Calculated properties

1. BaIn2Ge2 (Pnma): r2SCAN Ba 5d partial density of states at the Fermi level per eV per Ba atom 0.055, In 5s partial density of states at the Fermi level per eV per In atom 0.020, In 5p partial density of states at the Fermi level per eV per In atom 0.034, Ge 4s partial density of states at the Fermi level per eV per Ge atom 0.012, Ge 4p partial density of states at the Fermi level per eV per Ge atom 0.11
2. cubic Laves phase HoAl2: r2SCAN Ho 5d partial density of states at the Fermi level per eV per Ho atom 1.08, Al 3p partial density of states at the Fermi level per eV per Al atom 0.36
3. monoclinic Mn5Si (C2/m, #12): r2SCAN Mn 3d partial density of states at the Fermi level per eV per Mn atom 0.53, Si 3p partial density of states at the Fermi level per eV per Si atom 0.16
4. tetragonal Ni7GaAs2Te2 (I4/mmm, #139): r2SCAN Ni 3d partial density of states at the Fermi level per eV per Ni atom 0.30, Ga 4s partial density of states at the Fermi level per eV per Ga atom 0.030, Ga 4p partial density of states at the Fermi level per eV per Ga atom 0.11, As 4s partial density of states at the Fermi level per eV per As atom 0.013, As 4p partial density of states at the Fermi level per eV per As atom 0.26, Te 5s partial density of states at the Fermi level per eV per Te atom 0.033
5. orthorhombic Hf4Zn3Al (Pmm2, #25): r2SCAN Hf 5d partial density of states at the Fermi level per eV per Hf atom 1.03, Zn 3d partial density of states at the Fermi level per eV per Zn atom 0.024, Al 3p partial density of states at the Fermi level per eV per Al atom 0.21
6. orthorhombic PdAgGa4 (Fddd, #70): r2SCAN Pd 4d partial density of states at the Fermi level per eV per Pd atom 0.21, Ag 4d partial density of states at the Fermi level per eV per Ag atom 0.067, Ga 4s partial density of states at the Fermi level per eV per Ga atom 0.12, Ga 4p partial density of states at the Fermi level per eV per Ga atom 0.27
7. orthorhombic RuIrZn6 (Pmm2, #25): r2SCAN Ru 4d partial density of states at the Fermi level per eV per Ru atom 0.70, Ir 5d partial density of states at the Fermi level per eV per Ir atom 0.35, Zn 3d partial density of states at the Fermi level per eV per Zn atom 0.008
8. orthorhombic La2Co5Si4 (Fmmm, #69): r2SCAN La 5d partial density of states at the Fermi level per eV per La atom 0.59, La 4f partial density of states at the Fermi level per eV per La atom 0.075, Co 3d partial density of states at the Fermi level per eV per Co atom 0.45, Si 3p partial density of states at the Fermi level per eV per Si atom 0.27
9. monoclinic pentamagnesium digallide (C2/c, #15): r2SCAN Ga 4s partial density of states at the Fermi level per eV per Ga atom 0.043, Ga 4p partial density of states at the Fermi level per eV per Ga atom 0.51
10. V7Ni (I4/mmm): r2SCAN V 3d partial density of states at the Fermi level per eV per V atom 0.77, Ni 3d partial density of states at the Fermi level per eV per Ni atom 0.45
11. monoclinic Zr3RuGa3 (C2/m, #12): r2SCAN Zr 4d partial density of states at the Fermi level per eV per Zr atom 0.90, Ru 4d partial density of states at the Fermi level per eV per Ru atom 0.82, Ga 4s partial density of states at the Fermi level per eV per Ga atom 0.017, Ga 4p partial density of states at the Fermi level per eV per Ga atom 0.26
12. cubic ScPdPtSn (F-43m, #216): r2SCAN Sc 3d partial density of states at the Fermi level per eV per Sc atom 0.51, Pd 4d partial density of states at the Fermi level per eV per Pd atom 0.28, Pt 5d partial density of states at the Fermi level per eV per Pt atom 0.23, Sn 5s partial density of states at the Fermi level per eV per Sn atom 0.046, Sn 5p partial density of states at the Fermi level per eV per Sn atom 0.42
13. tetragonal Sr4PtAu (P4/mmm, #123): r2SCAN Sr 4d partial density of states at the Fermi level per eV per Sr atom 0.63, Pt 5d partial density of states at the Fermi level per eV per Pt atom 0.061, Au 5d partial density of states at the Fermi level per eV per Au atom 0.023
14. tetragonal Sr2Rh3AuSn4 (P-4m2, #115): r2SCAN Sr 4d partial density of states at the Fermi level per eV per Sr atom 0.47, Rh 4d partial density of states at the Fermi level per eV per Rh atom 0.66, Au 5d partial density of states at the Fermi level per eV per Au atom 0.12, Sn 5s partial density of states at the Fermi level per eV per Sn atom 0.055, Sn 5p partial density of states at the Fermi level per eV per Sn atom 0.50
15. rhombohedral La2AsTe (R-3m, #166): r2SCAN+rVV10 La 5d partial density of states at the Fermi level per eV per La atom 0.67, La 4f partial density of states at the Fermi level per eV per La atom 0.10, As 4s partial density of states at the Fermi level per eV per As atom 0.002, As 4p partial density of states at the Fermi level per eV per As atom 0.062, Te 5s partial density of states at the Fermi level per eV per Te atom 0.002, Te 5p partial density of states at the Fermi level per eV per Te atom 0.072
16. monoclinic KCuSnTe3 (P2_1/m, #11): r2SCAN+rVV10 Cu 3d partial density of states at the Fermi level per eV per Cu atom 0.051, Sn 5s partial density of states at the Fermi level per eV per Sn atom 0.12, Sn 5p partial density of states at the Fermi level per eV per Sn atom 0.007, Te 5s partial density of states at the Fermi level per eV per Te atom 0.002, Te 5p partial density of states at the Fermi level per eV per Te atom 0.13
17. tetragonal La2PtZn3Ge4 (P-4m2, #115): r2SCAN La 5d partial density of states at the Fermi level per eV per La atom 0.40, La 4f partial density of states at the Fermi level per eV per La atom 0.10, Pt 5d partial density of states at the Fermi level per eV per Pt atom 0.27, Zn 3d partial density of states at the Fermi level per eV per Zn atom 0.015, Ge 4s partial density of states at the Fermi level per eV per Ge atom 0.044, Ge 4p partial density of states at the Fermi level per eV per Ge atom 0.33
18. tetragonal Ti8Si (I4/mmm, #139): r2SCAN Ti 3d partial density of states at the Fermi level per eV per Ti atom 1.25, Si 3p partial density of states at the Fermi level per eV per Si atom 0.15
19. tetragonal IrZnBi (I4/mmm, #139): r2SCAN Ir 5d partial density of states at the Fermi level per eV per Ir atom 0.52, Zn 3d partial density of states at the Fermi level per eV per Zn atom 0.013, Bi 6s partial density of states at the Fermi level per eV per Bi atom 0.069, Bi 6p partial density of states at the Fermi level per eV per Bi atom 0.33
20. rhombohedral Sc4PdCu2Zn (R-3m, #166): r2SCAN Sc 3d partial density of states at the Fermi level per eV per Sc atom 0.73, Pd 4d partial density of states at the Fermi level per eV per Pd atom 0.14, Cu 3d partial density of states at the Fermi level per eV per Cu atom 0.095, Zn 3d partial density of states at the Fermi level per eV per Zn atom 0.015
21. orthorhombic NbCoAs (Pnma, #62): r2SCAN Nb 4d partial density of states at the Fermi level per eV per Nb atom 0.58, Co 3d partial density of states at the Fermi level per eV per Co atom 0.50, As 4s partial density of states at the Fermi level per eV per As atom 0.008, As 4p partial density of states at the Fermi level per eV per As atom 0.064
22. monoclinic CaMnCoAs2 (Cm, #8): r2SCAN Ca 3d partial density of states at the Fermi level per eV per Ca atom 0.13, Mn 3d partial density of states at the Fermi level per eV per Mn atom 0.26, Co 3d partial density of states at the Fermi level per eV per Co atom 0.50, As 4s partial density of states at the Fermi level per eV per As atom 0.007, As 4p partial density of states at the Fermi level per eV per As atom 0.29
23. tetragonal LaSc2In2 (P4/mbm, #127): r2SCAN La 5d partial density of states at the Fermi level per eV per La atom 0.97, La 4f partial density of states at the Fermi level per eV per La atom 0.13, Sc 3d partial density of states at the Fermi level per eV per Sc atom 1.08, In 5s partial density of states at the Fermi level per eV per In atom 0.050, In 5p partial density of states at the Fermi level per eV per In atom 0.35
24. orthorhombic InGa2Sn (Cmcm, #63): r2SCAN In 5s partial density of states at the Fermi level per eV per In atom 0.12, In 5p partial density of states at the Fermi level per eV per In atom 0.27, Ga 4s partial density of states at the Fermi level per eV per Ga atom 0.11, Ga 4p partial density of states at the Fermi level per eV per Ga atom 0.26, Sn 5s partial density of states at the Fermi level per eV per Sn atom 0.076, Sn 5p partial density of states at the Fermi level per eV per Sn atom 0.36
25. orthorhombic HfCuZn2 (Cmcm, #63): r2SCAN Hf 5d partial density of states at the Fermi level per eV per Hf atom 1.42, Cu 3d partial density of states at the Fermi level per eV per Cu atom 0.15, Zn 3d partial density of states at the Fermi level per eV per Zn atom 0.018
26. orthorhombic LiPuZrS4 (Imma, #74): r2SCAN Pu 6d partial density of states at the Fermi level per eV per Pu atom 0.006, Pu 5f partial density of states at the Fermi level per eV per Pu atom 0.27, Zr 4d partial density of states at the Fermi level per eV per Zr atom 0.019, S 3p partial density of states at the Fermi level per eV per S atom 0.003
27. Ba6Sn2NS (Fm-3m): r2SCAN+rVV10 Ba 5d partial density of states at the Fermi level per eV per Ba atom 0.43, Sn 5s partial density of states at the Fermi level per eV per Sn atom 0.007, Sn 5p partial density of states at the Fermi level per eV per Sn atom 2.42, N 2p partial density of states at the Fermi level per eV per N atom 0.012, S 3p partial density of states at the Fermi level per eV per S atom 0.010
28. tetragonal CoPd9Zn2 (P4/mmm, #123): r2SCAN Co 3d partial density of states at the Fermi level per eV per Co atom 0.97, Pd 4d partial density of states at the Fermi level per eV per Pd atom 1.04, Zn 3d partial density of states at the Fermi level per eV per Zn atom 0.011
29. monoclinic Tl3AgMn2Se6 (C2/m, #12): r2SCAN Tl 6s partial density of states at the Fermi level per eV per Tl atom 0.14, Tl 6p partial density of states at the Fermi level per eV per Tl atom 0.12, Ag 4d partial density of states at the Fermi level per eV per Ag atom 0.33, Mn 3d partial density of states at the Fermi level per eV per Mn atom 0.34, Se 4p partial density of states at the Fermi level per eV per Se atom 0.56
30. Cr2CAs (P63/mmc): r2SCAN Cr 3d partial density of states at the Fermi level per eV per Cr atom 0.54, C 2p partial density of states at the Fermi level per eV per C atom 0.13, As 4s partial density of states at the Fermi level per eV per As atom 0.026, As 4p partial density of states at the Fermi level per eV per As atom 0.38
31. antiperovskite MgNi3C: r2SCAN Ni 3d partial density of states at the Fermi level per eV per Ni atom 1.18, C 2p partial density of states at the Fermi level per eV per C atom 0.62
32. tetragonal Ba2RhSbN (P4/mmm, #123): r2SCAN+rVV10 Ba 5d partial density of states at the Fermi level per eV per Ba atom 0.14, Rh 4d partial density of states at the Fermi level per eV per Rh atom 0.55, Sb 5s partial density of states at the Fermi level per eV per Sb atom 0.016, Sb 5p partial density of states at the Fermi level per eV per Sb atom 0.62, N 2p partial density of states at the Fermi level per eV per N atom 0.32